DFT results

With DFT (r2SCAN), we obtain for HfNiIrSn (space group F-43m, #216) a reflectance (450 nm) of 46 %, a reflectance (550 nm) of 41 %, a reflectance (633 nm) of 44 % and a reflectance (650 nm) of 43 %.

With DFT (r2SCAN), we obtain for SrLa2Zn9 (space group R-3m, #166) a reflectance (450 nm) of 64 %, a reflectance (550 nm) of 64 %, a reflectance (633 nm) of 63 % and a reflectance (650 nm) of 63 %.

Calculations on NbNiPd (space group Cmcm, #63) with DFT (r2SCAN) yield a reflectance (450 nm) of 57 %, a reflectance (550 nm) of 57 %, a reflectance (633 nm) of 56 % and a reflectance (650 nm) of 56 %.

With DFT (r2SCAN), we obtain for NiIrSn2 (space group P-3m1) a reflectance (450 nm) of 47 %, a reflectance (550 nm) of 54 %, a reflectance (633 nm) of 58 % and a reflectance (650 nm) of 58 %.

Calculations on Ba4MgSn3O12 (space group Im-3m, #229) with DFT (r2SCAN) yield a reflectance (450 nm) of 8 %, a reflectance (550 nm) of 5 %, a reflectance (633 nm) of 4 % and a reflectance (650 nm) of 3 %.

With DFT (r2SCAN), we obtain for TaPt9In2 (space group P4/mmm, #123) a reflectance (450 nm) of 61 %, a reflectance (550 nm) of 65 %, a reflectance (633 nm) of 61 % and a reflectance (650 nm) of 60 %.

Calculations on Pd3Cu4Au2 (space group C2/m, #12) with DFT (r2SCAN) yield a reflectance (450 nm) of 55 %, a reflectance (550 nm) of 60 %, a reflectance (633 nm) of 64 % and a reflectance (650 nm) of 64 %.

Calculations on Zr2NbPt (space group P4/mmm, #123) with DFT (r2SCAN) yield a reflectance (450 nm) of 58 %, a reflectance (550 nm) of 64 %, a reflectance (633 nm) of 67 % and a reflectance (650 nm) of 67 %.

Calculations on RuIBr2 (space group Amm2) with r2SCAN+rVV10 yield a reflectance (450 nm) of 32 %, a reflectance (550 nm) of 29 %, a reflectance (633 nm) of 30 % and a reflectance (650 nm) of 30 %.

Calculations on BaPd2H4 (space group I41/a, #88) with DFT (r2SCAN) yield a reflectance (450 nm) of 28 %, a reflectance (550 nm) of 30 %, a reflectance (633 nm) of 42 % and a reflectance (650 nm) of 44 %.

With DFT (r2SCAN), we obtain for LaPdPtGa (space group P-3m1, #164) a reflectance (450 nm) of 44 %, a reflectance (550 nm) of 41 %, a reflectance (633 nm) of 48 % and a reflectance (650 nm) of 51 %.

With r2SCAN+rVV10, we obtain for IrTeSe (space group P3m1, #156) a reflectance (450 nm) of 43 %, a reflectance (550 nm) of 39 %, a reflectance (633 nm) of 39 % and a reflectance (650 nm) of 42 %.

With DFT (r2SCAN), we obtain for CaPt5Sn2 (space group Immm, #71) a reflectance (450 nm) of 56 %, a reflectance (550 nm) of 62 %, a reflectance (633 nm) of 61 % and a reflectance (650 nm) of 61 %.

Calculations on Au5In6 (space group C2/m, #12) with DFT (r2SCAN) yield a reflectance (450 nm) of 79 %, a reflectance (550 nm) of 78 %, a reflectance (633 nm) of 79 % and a reflectance (650 nm) of 79 %.

Calculations on La6P3OS2 (space group C2/m) with r2SCAN+rVV10 yield a reflectance (450 nm) of 27 %, a reflectance (550 nm) of 23 %, a reflectance (633 nm) of 13 % and a reflectance (650 nm) of 11 %.

Calculations on FePt4 (space group R-3m, #166) with DFT (r2SCAN) yield a reflectance (450 nm) of 64 %, a reflectance (550 nm) of 70 %, a reflectance (633 nm) of 74 % and a reflectance (650 nm) of 74 %.

Calculations on TaNiSe5 (space group Cmcm) with r2SCAN+rVV10 yield a reflectance (450 nm) of 36 %, a reflectance (550 nm) of 48 %, a reflectance (633 nm) of 49 % and a reflectance (650 nm) of 48 %.

Calculations on Ti3TaRu2 (space group P4/mmm) with DFT (r2SCAN) yield a reflectance (450 nm) of 56 %, a reflectance (550 nm) of 58 %, a reflectance (633 nm) of 58 % and a reflectance (650 nm) of 57 %.

With DFT (r2SCAN), we obtain for Pd3InSn2 (space group Cmcm, #63) a reflectance (450 nm) of 59 %, a reflectance (550 nm) of 59 %, a reflectance (633 nm) of 62 % and a reflectance (650 nm) of 63 %.

Calculations on CaAu4Zn (space group Cmcm) with DFT (r2SCAN) yield a reflectance (450 nm) of 64 %, a reflectance (550 nm) of 75 %, a reflectance (633 nm) of 78 % and a reflectance (650 nm) of 78 %.

With r2SCAN+U, we obtain for BaGd2Mn2O7 (space group P42/mnm) a reflectance (450 nm) of 9 %, a reflectance (550 nm) of 9 %, a reflectance (633 nm) of 14 % and a reflectance (650 nm) of 15 %.

Calculations on BiSn2S4 (space group R-3m, #166) with r2SCAN+rVV10 yield a reflectance (450 nm) of 44 %, a reflectance (550 nm) of 46 %, a reflectance (633 nm) of 42 % and a reflectance (650 nm) of 42 %.

Calculations on Nb4Rh5Ir (space group P-1, #2) with DFT (r2SCAN) yield a reflectance (450 nm) of 60 %, a reflectance (550 nm) of 60 %, a reflectance (633 nm) of 61 % and a reflectance (650 nm) of 61 %.

Calculations on SrIrAl2 (space group R-3m, #166) with DFT (r2SCAN) yield a reflectance (450 nm) of 43 %, a reflectance (550 nm) of 54 %, a reflectance (633 nm) of 58 % and a reflectance (650 nm) of 58 %.